Computed values

r²SCAN+U predicts that Rb3FeO3 (C2/m) has a phonon free energy Fph(50 K) of 39 meV per atom, a phonon free energy Fph(100 K) of 34 meV per atom, a phonon free energy Fph(200 K) of 14 meV per atom, a phonon free energy Fph(298 K) of -16 meV per atom, a phonon free energy Fph(600 K) of -150 meV per atom and a phonon free energy Fph(1000 K) of -384 meV per atom.
HSE06 + spin-orbit coupling gives holes in matlockite-type SrBrF (P4/nmm) a Seebeck coefficient at 600 K and a carrier concentration of 1e+18 cm⁻³ of 742 μV K⁻¹, a Seebeck coefficient at 600 K and a carrier concentration of 1e+19 cm⁻³ of 544 μV K⁻¹, a Seebeck coefficient at 600 K and a carrier concentration of 1e+20 cm⁻³ of 350 μV K⁻¹ and a Seebeck coefficient at 600 K and a carrier concentration of 1e+21 cm⁻³ of 181 μV K⁻¹.
r²SCAN with HSE06 band edges predicts that the Ba vacancy (V_Ba) in Ba2Si5N8 (Pmn21) (on the 2a site, fractional coordinates 0, 0.12, 0) (remark: further charges may be stable) has a full width at half maximum of the emission band at 300 K for electron capture at charge -1 of 0.62 eV.
r²SCAN+rVV10 shifted to the HSE06 gap predicts that Cs2SnSb2 (Ibam) has a long-wavelength refractive index of 2.68, a high-frequency dielectric constant ε∞ of 7.20, an index of refraction at 589 nm of 3.03, an optical anisotropy Δn in the long-wavelength limit of 0.424, a birefringence at a wavelength of 589 nm of 0.554 and a direct optical absorption onset E_onset at 1 μm⁻¹ of 1.48 eV.
r2SCAN gives Rb2Zn(H2P2O7)2·2H2O (P-1) a H–O nearest-neighbor distance of 0.98 Å, a P–O nearest-neighbor distance of 1.50 Å, a Zn–O nearest-neighbor distance of 2.06 Å and a Rb–O nearest-neighbor distance of 2.89 Å.
r2SCAN predicts that YSc2ZnO (P4/mmm) has an avg. Bader vol. (Y) of 16.6 Å³, an avg. Bader vol. (Sc) of 13.5 Å³, an avg. Bader vol. (Zn) of 34.0 Å³ and an avg. Bader vol. (O) of 12.2 Å³.
r²SCAN+rVV10 predicts that RbLuS2 (10-14) deposited on trigonal SiO2 (10-10) has a smallest cross-interface atomic separation of 2.01 Å.
r2SCAN predicts that La6Ru2Au (C2/m) (remark: metallic, and in good metals electrons carry most of the heat) has a B/G of 2.37, a longitudinal sound velocity of 2.71 km s⁻¹, a transverse sound velocity of 1.41 km s⁻¹, an average sound velocity of 1.58 km s⁻¹, a θD of 154 K and a minimal lattice thermal conductivity (k_min) of 0.33 W/m·K.
r²SCAN+U predicts that Bi7Cu16NbO32 (C2) has a K0 of 157 GPa.
r2SCAN gives YNiAl3 (Pnma) a reflectance at 450 nm of 53 %, a reflectance at 550 nm of 48 %, a reflectance at 633 nm of 53 % and a reflectance at 650 nm of 53 %.
r²SCAN+rVV10 gives Pb3Ga2Cl8 (C2/m) an energy above the convex hull of 147 meV per atom, an atomization energy per atom of 3.15 eV atom⁻¹, a crystal density of 4.23 g/cm³ and a formation energy E_f calculated with spin–orbit coupling (SOC) of -1.085 eV atom⁻¹.
r²SCAN+rVV10 predicts that ordered BaTe0.75S0.25 (P2/c) has a bandgap pressure coefficient αP of -58.8 meV/GPa, a computed bandgap volume deformation potential αV of 2.06 eV, a computed dE_g^dir/d ln V of 2.06 eV and a K of 35.0 GPa.
BEEF-vdW predicts that the (110) surface of MgZrNi2 (Fm-3m) (6.6 Å film) has a workfunction of 4.1 eV.
r2SCAN predicts that Zn2SiO5 (Imm2) has an electron effective mass of 0.54 m_e.
r2SCAN gives Gd3BiRu4O14 (R-3m) an avg. Bader vol. (Gd) of 14.0 Å³, an avg. Bader vol. (Bi) of 16.3 Å³, an avg. Bader vol. (Ru) of 11.1 Å³ and an avg. Bader vol. (O) of 11.9 Å³.
r²SCAN+rVV10 gives CuSn(OH)6 (P-1) (remark: the magnetic order is undecided) a site magnetic moment (max.) of 0.74 Bohr magnetons, a spontaneous magnetization of 0.00 T and a FM stabilisation energy against the most favourable competing order of -1 meV per magnetic atom.